DFT results

| compound | symmetry | functional | remark | result | observed |
|---|---|---|---|---|---|
| a-Al-Sr-O (cation ratio Al:Sr = 70:30) | - | r2SCAN+rVV10 | a learned potential made the glass | density 3.541 g/cm³; Young's modulus 100.417 GPa; mean coordination of the cations 5.051; mean bond length 2.115 Å; formation energy -3.261 eV/atom | - |
| amorphous Ga17In13Te70 | - | r2SCAN+rVV10 | a learned potential made the glass | density 5.573 g/cm³; Young's modulus 24.363 GPa; mean coordination 3.030; mean bond length 2.769 Å; formation energy -0.209 eV/atom | - |
| amorphous gallium-silicon-tellurium-selenium (19 at.% Ga, 11 at.% Si, 51 at.% Te and 19 at.% Se) | - | r2SCAN+rVV10 | a learned potential made the glass | density 4.80 g/cm³ | - |
| Ti₃S₃Se₂Te | #156 | rVV10 | - | density 4.383 g/cm³; mean distance to the nearest neighbour 2.550 Å; lattice constant a 3.486 Å; lattice constant c 18.92 Å; mean distance from the Ti site to its 6 nearest neighbours 2.575 Å | - |
| Al₂₈Si₆P₂₁ | #115 | DFT-r2SCAN | - | density 2.36 g/cm³; energy above competing phases 44 meV/atom; cohesive energy 4.16 eV/atom; states at Fermi level 0.08 per eV per atom | - |
| Tb2B2C3 | Cmmm | DFT-r2SCAN | elastically unstable | density 7.52 g/cm³ | - |
| BiGaTe₃ | #36 | r2SCAN+D3(BJ) | - | density 6.316 g/cm³; mean distance to the nearest neighbour 2.708 Å; lattice constant a 4.296 Å; lattice constant b 23.07 Å; lattice constant c 7.020 Å; mean distance from the Bi site to its 6 nearest neighbours 3.127 Å | - |
| amorphous Pb-doped TeO₂ (10 cation % Pb) | - | r2SCAN+rVV10 | a learned potential made the glass | density 5.84 g/cm³ | - |
| La12Ni6Bi | Im-3 | DFT-r2SCAN | - | density 6.80 g/cm³ | - |
| a-Si-Y-Sr-O (cation ratio Si:Y:Sr = 68:24:8) | - | r2SCAN+rVV10 | a learned potential made the glass | density 3.246 g/cm³; Young's modulus 73.087 GPa; mean coordination of the cations 4.739; mean bond length 1.946 Å; formation energy -3.217 eV/atom | - |
| ScRu2Ge2 | I4/mmm | DFT-PBEsol | - | density 7.86 g/cm³; energy above competing phases 118 meV/atom; states at Fermi level 0.62 per eV per atom | - |
| Ti₆CrMn₂Ir₃ | #65 | DFT-r2SCAN | - | density 10.14 g/cm³; mean distance to the nearest neighbour 2.605 Å; lattice constant a 4.276 Å; lattice constant b 12.94 Å; lattice constant c 6.075 Å; mean distance from Mn to its 8 nearest neighbours 2.606 Å | - |
| TaMn₃Pt₁₂ | #123 | DFT-r2SCAN | - | density 18.42 g/cm³; energy above competing phases 11 meV/atom; cohesive energy 5.96 eV/atom; states at Fermi level 0.64 per eV per atom | - |
| Li₂NiHfO₄ | #13 | r2SCAN+U | - | density 6.77 g/cm³; energy above competing phases 22 meV/atom | - |
| GdCuSi | #194 | DFT-r2SCAN | - | density 7.20 g/cm³ | - |
| PtRh5S8 | F-43m | DFT-r2SCAN | - | density 6.74 g/cm³ | - |
| 2H-MoSe₂ | #194 | DFT-r2SCAN | - | density 6.47 g/cm³; energy above competing phases -241 meV/atom; cohesive energy 4.31 eV/atom | density 6.9 g/cm³ (2H), cohesive energy 4.55 eV per atom (heats of formation) |
| PtVO₃ | #2 | r2SCAN+U | - | density 8.34 g/cm³; energy above competing phases 180 meV/atom | - |
| LaAu₃Si₂ | #12 | DFT-r2SCAN | - | density 11.02 g/cm³; energy above competing phases 39 meV/atom; cohesive energy 4.48 eV/atom; states at Fermi level 0.32 per eV per atom | - |
| AlMo₅O₉ | #13 | r2SCAN+U | - | density 6.47 g/cm³; energy above competing phases 79 meV/atom | - |
| CuAu₃Zn₂ | #65 | DFT-r2SCAN | - | density 14.3 g/cm³ | - |
| Al₂SiTe | #164 | r2SCAN+rVV10 | - | density 3.35 g/cm³; energy above competing phases 59 meV/atom; cohesive energy 3.86 eV/atom | - |
| amorphous germanium-selenium-sulfur (24 at.% Ge, 56 at.% Se and 20 at.% S) | - | r2SCAN+rVV10 | a learned potential made the glass | density 3.761 g/cm³; Young's modulus 14.182 GPa; mean coordination 2.483; mean bond length 2.328 Å; formation energy -0.154 eV/atom | - |
| amorphous germanium-tellurium-selenium (38 at.% Ge, 23.6 at.% Te and 38.4 at.% Se) | - | a learned potential | - | density 4.679 g/cm³; number density 32.012 atoms/nm³; mean coordination 2.798 | - |
| Ni₃Pt₂Cu | #12 | DFT-r2SCAN | - | density 14 g/cm³ | - |
| PbBiFeMoO6F | Cc | r2SCAN+rVV10 | - | density 7.43 g/cm³; energy above competing phases 236 meV/atom; cohesive energy 4.81 eV/atom | - |
| a-Zr-Al-Hf-O (cation ratio Zr:Al:Hf = 40:34:26) | - | r2SCAN+rVV10 | a learned potential made the glass | density 5.950 g/cm³; Young's modulus 142.839 GPa; mean coordination of the cations 5.820; mean bond length 2.039 Å; formation energy -3.534 eV/atom | - |
| a-Al-Si-Na-O (cation ratio Al:Si:Na = 55:29:16) | - | r2SCAN+rVV10 | a learned potential made the glass | density 2.63 g/cm³ | - |
| La2MgTiO6 | P21/c | r2SCAN+U | - | density 6.05 g/cm³; energy above competing phases -32 meV/atom | - |
| YZn₁₀Al₂ | #69 | DFT-r2SCAN | - | density 6.57 g/cm³; energy above competing phases 23 meV/atom; cohesive energy 2.19 eV/atom; states at Fermi level 0.22 per eV per atom | - |
| Sc₄N₃ | #12 | DFT-r2SCAN | - | density 3.97 g/cm³; cohesive energy 6.23 eV/atom; states at Fermi level 0.27 per eV per atom | - |
| a-Si-Al-B-Mg-O (cation ratio Si:Al:B:Mg = 35:28:20:17) | - | r2SCAN+rVV10 | a learned potential made the glass | density 2.53 g/cm³ | - |